Computed values

ScBC in Immm / r2SCAN meta-GGA / electric field gradient V_zz at Sc: -0.81 ×10²¹ V/m² / η_Q(Sc): 0.77 / magnitude of C_Q(Sc): 4.30 MHz / highest pure quadrupole resonance frequency of scandium: 0.863 MHz / electric field gradient V_zz at B: 0.42 ×10²¹ V/m² / η_Q(B): 0.30